First-principles data

Calculations on an Ag interstitial in melt-quenched amorphous O$_{0.6}$Sr$_{0.2}$Ti$_{0.2}$ (site-averaged, E$_{F}$ at VBM, μ_Ag from fcc Ag) with r²SCAN (remark: the same calculation in HSE06 failed its lab check; a learned potential made the glass) yield a defect formation energy (q = +3) of -1.27 eV, a defect formation energy (q = +2) of -0.93 eV, a defect formation energy (q = +1) of -0.56 eV, a defect formation energy (q = 0) of 2.66 eV and a defect formation energy (q = -1) of 5.85 eV.
With HSE, we obtain for a substitutional F impurity at the O site in melt-quenched amorphous Si$_{0.4}$N$_{0.4}$O$_{0.2}$ (average over sites, Fermi level at the valence band maximum, referenced to the F$_{2}$ and O$_{2}$ molecules) (remark: this method failed its lab check in oxides; a learned potential made the glass; the carrier often lies away from the defect) a defect formation energy (q = -1) of 4.82 eV.
Calculations on a neutral O vacancy in Cu2O (cuprite, charge 0) with RPA+ on r²SCAN's orbitals (remark: this method missed its lab check) yield a formation energy relative to ½ O$_{2}$(g) of 2.49 eV.
With RPA+ on r²SCAN's orbitals, we obtain for a neutral O vacancy (on the site with bonds of Ga 1.84, Ga 1.84, Ga 1.94 Å) in Ga2O3 (β-phase, charge 0) (remark: this method missed its lab check) a formation energy relative to ½ O$_{2}$(g) of 4.57 eV.
With r²SCAN, we obtain for a substitutional Se impurity at the Hf site in melt-quenched amorphous O$_{0.6667}$Hf$_{0.3333}$ (mean over sites, Fermi level at the valence band's top, against trigonal Se and hcp Hf) (remark: the same calculation in HSE06 failed its lab check; a learned potential made the glass) a defect formation energy (q = +2) of 8.02 eV, a defect formation energy (q = +1) of 9.25 eV, a defect formation energy (q = 0) of 9.53 eV and a defect formation energy (q = -1) of 12.30 eV.
Calculations on a substitutional P impurity at the Sn site in melt-quenched amorphous O$_{0.6}$Zn$_{0.2}$Sn$_{0.2}$ (site average, Fermi energy at the valence band maximum, relative to black phosphorus and gray tin) with r²SCAN (remark: the same calculation in HSE06 failed its lab check; a learned potential made the glass; only 3 of 6 sites gave a value) yield a defect formation energy (q = -1) of 1.53 eV.
Calculations on a N interstitial in melt-quenched amorphous O$_{0.6364}$La$_{0.1818}$Si$_{0.1818}$ (mean of the individual site values, E$_{F}$ at the valence band top, Δμ = 0 relative to the N$_{2}$ molecule) with HSE (remark: this method failed its lab check; a learned potential made the glass) yield a defect formation energy (q = +1) of 0.72 eV, a defect formation energy (q = 0) of 3.36 eV, a defect formation energy (q = -1) of 6.45 eV, a defect formation energy (q = -2) of 10.22 eV and a defect formation energy (q = -3) of 12.97 eV.
With r²SCAN, we obtain for a substitutional Sr impurity at the Zn site in melt-quenched amorphous O$_{0.5714}$In$_{0.1429}$Ga$_{0.1429}$Zn$_{0.1429}$ (averaged over sites, Fermi level at the valence band maximum, referenced to fcc Sr and hcp Zn) (remark: the same calculation in HSE06 failed its lab check; a learned potential made the glass) a defect formation energy (q = +1) of -2.62 eV and a defect formation energy (q = 0) of -2.60 eV.
With r²SCAN, we obtain for a Schottky vacancy pair in Cs1 F1 (rock-salt) a formation energy for non-interacting defects with full formal charges of 1.73 eV.